DFT results

Crystal; Symmetry; Functional; Remark; Result
BaZrO2; P3m1; r2SCAN meta-GGA; -; net magnetic moment per formula unit 0.09 μB
Cu8Ti3; C2/m; r2SCAN meta-GGA; another spin order may be lower; total magnetic moment per formula unit 1.28 μB
CsRb2MnO4; I-4; HSE06 hybrid DFT; another spin order may be lower; total spin moment 2.0 μB/formula unit
Cu2CdSiS4; I-42m; r2SCAN meta-GGA; -; total spin moment 0.00 μB/formula unit
CaMg18BeSe19S; P3m1; r2SCAN+rVV10; -; net moment 0.00 μB per formula unit
MgZn7O8; P3m1; r2SCAN meta-GGA; -; magnetic moment 0.00 μB per formula unit
β-MnB4O7; -; r2SCAN+U; -; net moment 0.00 μB per formula unit
RbLuO2; R-3m; r2SCAN+rVV10; -; net magnetic moment per formula unit 0.00 μB
LiAuTe; P63mc; r2SCAN+rVV10; -; magnetic moment 0.00 μB per formula unit
CaEu4N3; R3m; r2SCAN meta-GGA; the magnetic order is undecided; net moment 0.00 μB/formula unit
LiCa3OsO6; R-3c; optB88-vdW; in its own antiferromagnetic order; total spin moment 0.00 μB per formula unit
MgMn3Ru3As4; P-6m2; r2SCAN meta-GGA; -; total magnetic moment per formula unit 9.66 μB
Cu3Al4Si4; Ibam; r2SCAN meta-GGA; -; magnetic moment per formula unit 0.00 μB
TaRhPtMn; I-4m2; GGA-PBEsol; -; net magnetic moment per formula unit 0.00 μB
Zr6Mn7Ga8Ge8; I4/mmm; GGA-PBE; -; total magnetic moment per formula unit 0.49 μB
BAs; R3m; HSE06+D3; -; net moment 0.00 μB per formula unit
SrCaRu2O6; P4/mmm; GGA-PBEsol; another spin order may be lower; magnetic moment 3.58 μB/formula unit
Co3PdNi2; P4/mmm; vdW-DF2; another spin order may be lower; total spin moment per formula unit 6.71 μB
CaCdSi2P4; I-4; r2SCAN meta-GGA; -; total spin moment 0.00 μB per formula unit
V2Mo3Cr4; P-3m1; r2SCAN meta-GGA; -; total magnetic moment per formula unit 0.00 μB
alpha-Zn2SiO4; -; r2SCAN meta-GGA; -; net moment 0.00 μB per formula unit
marcasite-type FeSe2; Pnnm; AM05; -; total spin moment 0.00 μB/formula unit
LiY3Al2; P-3m1; r2SCAN meta-GGA; -; magnetic moment per formula unit 0.00 μB
Ta2MoC2; P4/m; r2SCAN meta-GGA; -; net magnetic moment 0.00 μB/formula unit